Computed values

At the r2SCAN+rVV10 level, Ba3YAs3 in P21/c shows an E_above_hull of 74 meV atom⁻¹, a cohesive energy (E_coh) of 4.30 eV atom⁻¹ and a mass density of 4.66 g/cm^3.

At the DFT-r2SCAN level, Cs5TlF6 in C2/m shows an E_above_hull of 19 meV atom⁻¹, a cohesive energy (E_coh) of 3.58 eV atom⁻¹, a mass density of 5.20 g/cm^3 and a ΔEf with SOC of -2.664 eV atom⁻¹.

According to DFT-r2SCAN, MgCdS2 in Pmn21 has an E_above_hull of 89 meV atom⁻¹, a cohesive energy (E_coh) of 3.33 eV atom⁻¹ and a mass density of 3.79 g/cm^3.

According to r2SCAN+U, Pb4Cu(SO4)2(OH)6 in P-1 has an E_above_hull of 0.0 meV atom⁻¹, a mass density of 5.96 g/cm^3 and a ΔEf with SOC of -1.344 eV atom⁻¹. Experiment gives Pb4Cu(SO4)2(OH)6 (P-1) a density of 6.044 g/cm³ (chenite, single crystal, from unit cell, X-ray).

According to r2SCAN+U, K4MnNp3O12 in Im-3m has an E_above_hull of 13 meV atom⁻¹ and a mass density of 6.18 g/cm^3.

According to DFT-r2SCAN, GaHfSbO6 in P42nm has an E_above_hull of 35 meV atom⁻¹, a cohesive energy (E_coh) of 5.63 eV atom⁻¹, a mass density of 7.55 g/cm^3 and a ΔEf with SOC of -2.425 eV atom⁻¹.

According to r2SCAN+rVV10, C8H7ClN2 in C2/c has an E_above_hull of 330 meV atom⁻¹, a cohesive energy (E_coh) of 4.93 eV atom⁻¹ and a mass density of 1.45 g/cm^3.

According to r2SCAN+U, Li4CrNbO6 in C2 has an E_above_hull of 19 meV atom⁻¹ and a mass density of 4.11 g/cm^3.

According to DFT-r2SCAN, Ag2MgZr2F14 in C2/m has an E_above_hull of 3 meV atom⁻¹, a cohesive energy (E_coh) of 4.79 eV atom⁻¹ and a mass density of 4.20 g/cm^3.

At the DFT-r2SCAN level, NaErP2S6 in P-1 (remark: 4f levels left out) shows an E_above_hull of 0.0 meV atom⁻¹ and a mass density of 3.30 g/cm^3.

According to DFT-r2SCAN, SrCuSbOSe2 in P21/m has an E_above_hull of 0.0 meV atom⁻¹, a cohesive energy (E_coh) of 3.99 eV atom⁻¹, a mass density of 5.82 g/cm^3 and a ΔEf with SOC of -1.298 eV atom⁻¹.

At the r2SCAN+rVV10 level, Li3YU2Te6 in C2/m shows an E_above_hull of 18 meV atom⁻¹, a cohesive energy (E_coh) of 4.27 eV atom⁻¹, a mass density of 6.37 g/cm^3 and a ΔEf with SOC of -1.224 eV atom⁻¹.

According to DFT-r2SCAN, Rb2Ca2UO6 in C2/m has an E_above_hull of 34 meV atom⁻¹, a cohesive energy (E_coh) of 5.51 eV atom⁻¹, a mass density of 4.79 g/cm^3 and a ΔEf with SOC of -2.969 eV atom⁻¹.

According to r2SCAN+U+rVV10, monoclinic CrCl3 has an E_above_hull of 0.0 meV atom⁻¹ and a mass density of 2.95 g/cm^3. Experimentally, CrCl3 (phase not stated) has a density of 2.8 g/cm³.

According to r2SCAN+rVV10, BaSnTe3 in C2/m has an E_above_hull of 97 meV atom⁻¹, a cohesive energy (E_coh) of 3.54 eV atom⁻¹, a mass density of 5.48 g/cm^3 and a ΔEf with SOC of -0.898 eV atom⁻¹.

According to r2SCAN+rVV10, Rb3Pm2DyTe6 in C2/m (remark: 4f levels left out) has an E_above_hull of 1 meV atom⁻¹, a mass density of 5.40 g/cm^3 and a ΔEf with SOC of -1.649 eV atom⁻¹.

At the r2SCAN+U level, CuVO3F in P-1 shows an E_above_hull of 0.0 meV atom⁻¹ and a mass density of 4.59 g/cm^3.

According to r2SCAN+rVV10, Ba2ZnP2 in Cmc21 has an E_above_hull of 31 meV atom⁻¹, a cohesive energy (E_coh) of 3.73 eV atom⁻¹ and a mass density of 4.52 g/cm^3.

According to DFT-r2SCAN, K2AgSnF8 in P-1 has an E_above_hull of 62 meV atom⁻¹, a cohesive energy (E_coh) of 3.75 eV atom⁻¹, a mass density of 3.62 g/cm^3 and a ΔEf with SOC of -2.510 eV atom⁻¹.

According to DFT-r2SCAN, Sr3CaNb2O9 in P21/c has an E_above_hull of 0.0 meV atom⁻¹, a cohesive energy (E_coh) of 6.30 eV atom⁻¹ and a mass density of 5.09 g/cm^3.

At the r2SCAN+rVV10 level, ZrI2 in P-1 shows an E_above_hull of 59 meV atom⁻¹, a cohesive energy (E_coh) of 3.95 eV atom⁻¹, a mass density of 5.54 g/cm^3 and a ΔEf with SOC of -0.973 eV atom⁻¹. As measured, ZrI2 (phase not stated) has a formation enthalpy of -259 kJ/mol (298 K).

According to r2SCAN+rVV10, C6H8AuCl5N4 in C2/c has an E_above_hull of 182 meV atom⁻¹, a cohesive energy (E_coh) of 4.19 eV atom⁻¹, a mass density of 2.61 g/cm^3 and a ΔEf with SOC of -0.253 eV atom⁻¹.

According to DFT-r2SCAN, InAl2N3 in Cmc21 has an E_above_hull of 8 meV atom⁻¹, a cohesive energy (E_coh) of 5.10 eV atom⁻¹ and a mass density of 4.92 g/cm^3.

At the DFT-r2SCAN level, LaCo5 in Cmmm shows an E_above_hull of 66 meV atom⁻¹, a cohesive energy (E_coh) of 4.55 eV atom⁻¹ and a mass density of 8.11 g/cm^3. Experiment gives LaCo5 (CaCu5 type, P6/mmm) a density of 7.983 g/cm³ (X-ray density).